- Zn8Rh4Ca (I4/mmm): r²SCAN plasma frequency 5.44 eV, rms band velocity at the Fermi level 7.41 ×10⁵ m/s, ρλ 12.9 ×10⁻¹⁶ Ω m², plasma frequency along the direction where it is lowest 3.93 eV, maximum plasma energy ħω_p 6.06 eV, ρλ along the most favorable axis 10.6 ×10⁻¹⁶ Ω m²
- TiGe6NbMoF24 (P1): r2SCAN+U+rVV10 V/N 14.4 Å³ per atom
- Hf3K2OF12 (R-3m): r²SCAN gravimetric heat capacity at constant volume (298 K) 0.438 J g⁻¹ K⁻¹
- BaLaB2O6 (C2/c): r²SCAN V/N 14.6 Å³ per atom
- NaLaEuH6 (P3): r²SCAN formation energy -0.59 eV atom⁻¹
- trimethylamine borane (C3H12BN) (P21/c): r2SCAN+rVV10 N 2p orbital occupancy per atom 4.0, band center ε_2p − E_VBM of occupied N states -5.47 eV
- CoMnCrO4 (Imma): r2SCAN+U closest Co–O contact distance 1.94 Å, closest Cr–O contact distance 1.99 Å, closest Mn–O contact distance 2.00 Å
- MnSr2F6 (P42/mnm): r2SCAN with spin–orbit coupling net spin magnetization 0.38 T
- TlZn4P3 (R-3m): r²SCAN lightness (L*) 70, CIELAB red-green coordinate a* 1, CIELAB yellow-blue coordinate b* -7, C* 7
- Ga2Ca2GeO7 (P21), n-type conduction: HSE06 with spin–orbit coupling thermopower at 300 K for a doping level of 1e+18 cm⁻³ -377 μV K⁻¹, thermopower at 300 K for a doping level of 1e+19 cm⁻³ -188 μV K⁻¹, thermopower at 300 K for a doping level of 1e+20 cm⁻³ -57 μV K⁻¹
- InScBa2S5 (Cmc21): r2SCAN and r2SCAN+rVV10 maximum Pockels coefficient r_max 2.14 pm/V, largest product of the cubed refractive index and the Pockels coefficient 28.9 pm/V, highest n³r normalized by the relative permittivity in the field direction 2.19 pm/V
- NpNaKBr6 (P-31c): r2SCAN+rVV10 electron eff. mass (ab plane) 41 m_e, effective electron mass in the c direction 29 m_e